Computed values

formula & symmetry & method & result \\
\hline
Mn$_2$Mo & P6$_3$/mmc & PET-OMat-S (machine-learned potential) & volume of the conventional unit cell 147.8 Å³; number of formula units Z 4; volume per atom 12.32 Å³ \\
Mg3VO4 & P2/c & r²SCAN & unit cell volume 151.2 Å³; number of formula units Z 2 \\
LaYCoAlO$_6$ & P2$_1$ & r²SCAN & unit cell volume (20 atoms) 212.0 Å³ \\
Heusler NiCo$_2$Ge & Fm-3m & MACE-MPA-0 (machine-learned potential) & unit cell volume 180.9 Å³; number of formula units Z 4 \\
Zn2Sn2P3Sb & P1 & r²SCAN & unit cell volume 196.5 Å³; number of formula units Z 1 \\
NaV$_4$O$_8$ & P-1 & r²SCAN+U & cell volume (Z = 4) 579.8 Å³ \\
LaTiIr & P4/nmm & r²SCAN & cell volume V 134.0 Å³; number of atoms in the cell 6 \\
Ba$_2$GaNbO$_6$ & Fm-3m & r²SCAN & unit-cell volume (40 atoms) 524.4 Å³ \\
CaCo$_4$Si$_6$ & I-42m & r²SCAN & cell volume V 298.3 Å³; number of formula units Z 2 \\
BaSrHf2O6 & No. 121 & GGA-PBEsol & conventional cell volume 278.1 Å³; number of formula units Z 2 \\
Sr2YTaO6 & P21/c & MACE-MPA-0 (machine-learned potential) & volume of the conventional unit cell (20 atoms) 290.4 Å³ \\
Hf4Cu3AgGe8 & I-42m & PET-OMAD-S (machine-learned potential) & cell volume V 519.0 Å³; number of formula units Z 2 \\
SiS$_2$ & P4$_2$/nmc & rVV10 & volume of the unit cell 127.4 Å³; number of formula units Z 2; volume per atom 21.24 Å³ \\
CsScI3 & No. 194 & HSE & volume of the conventional unit cell 422.1 Å³; number of atoms in the cell 10; volume per atom 42.21 Å³ \\
Fe$_4$Co$_8$Ga$_3$Ge & R-3m & r²SCAN & unit cell volume (hexagonal axes) 548.6 Å³; number of atoms in the cell 48 \\
Hf$_2$MoNi & P4/mmm & LDA & cell volume V (4 atoms) 64.49 Å³; volume per atom 16.12 Å³ \\